Calculated properties

Calculations on Sr3ScAu4 in Im-3m with DFT-r2SCAN yield a unit-cell volume (16 atoms) of 399.0 Å³ and a volume per atom of 24.94 Å³.